Calculated properties

Crystal, Space group, System, Theory, Remark, Result
La3Ga2, "C2/c, monoclinic", -, DFT-r2SCAN, -, bulk modulus B 49 GPa
MnInMoF6, "P-31c, trigonal", -, r²SCAN+U, -, mean on-site interatomic force constant (IFC) for Mn 160 N/m; mean on-site interatomic force constant (IFC) for In 24 N/m; mean on-site interatomic force constant (IFC) for Mo 428 N/m; mean on-site interatomic force constant (IFC) for F 99 N/m
arsenic(III) chloride (AsCl3), "R-3, rhombohedral", external pressure of 6 GPa, vdW-DF, -, frequency of the lowest Γ-point optical mode (negative values denote imaginary frequencies) 73.54 1/cm
PbSe(100) [Fm-3m]/Cu2ZnGeTe4(001) [I-4] heterojunction, -, -, r²SCAN+rVV10 with HSE06 band edges, -, VBO (PbSe − Cu2ZnGeTe4) 0.0536 eV; CBO (PbSe − Cu2ZnGeTe4) -0.0250 eV
Cs2PrSmSe4, P2/m, -, r²SCAN+rVV10, -, average partial charge on cesium by Bader partitioning 0.77 e; average partial charge on praseodymium by Bader partitioning 1.90 e; average partial charge on samarium by Bader partitioning 1.89 e; average partial charge on selenium by Bader partitioning -1.33 e
CuGaF6, "R-3, rhombohedral", -, DFT-r2SCAN, -, "root mean square atomic displacement (Cu, ∥ c, 298 K) 0.064 Å; Cu RMS displacement ⊥ c at 298 K 0.067 Å; root mean square atomic displacement (Ga, ∥ c, 298 K) 0.066 Å; Ga RMS displacement ⊥ c at 298 K 0.069 Å; root mean square atomic displacement (F, ∥ c, 298 K) 0.097 Å; F RMS displacement ⊥ c at 298 K 0.092 Å"
non-crystalline Al25O60Y15, -, -, r²SCAN+rVV10, a learned potential made the glass, site-averaged Al Born charge 2.71 e; site-averaged O Born charge -2.02 e; site-averaged Y Born charge 3.61 e
Pm-3m BaZrO3(110) on C2/m AlWO4(20-1), -, -, r²SCAN+rVV10, -, interface separation energy 0.83 J/m2; minimum interfacial distance 1.81 Å; potential step due to the interface dipole -0.63 eV
InGaSbSe, "P-3m1, trigonal", -, r²SCAN+rVV10, -, magnetization M 0.00 Bohr magnetons per atom
Ca2Rh3Au, "R-3m, rhombohedral", -, DFT-HSE06, -, computed band gap Eg 0.00 eV
trigonal yttrium oxysulphide, -, -, AFQMC on cohesion (against r²SCAN), -, cohesive energy correction ΔE_coh from AFQMC 0.11 eV atom⁻¹
CaRhO3, "P2_1/m, monoclinic", -, DFT-r2SCAN, -, magnetisation μ0M 0.21 T; electron spin polarisation at εF -100 %
Sc2PtSn, "P4/mmm, tetragonal", -, DFT-PBEsol, -, V/N 19.8 Å^3/atom
Y2NiIr, "Amm2, orthorhombic", -, DFT-r2SCAN, -, V/N 20.8 Å^3/atom
SrSc2O4, Pnma, "neutral Sr vacancy, Sr-rich", DFT-r2SCAN, -, defect formation enthalpy ΔHf 8.25 eV
IrPSe, "P2_1/c, monoclinic", -, DFT-r2SCAN, -, formation energy from the elements -0.73 eV atom⁻¹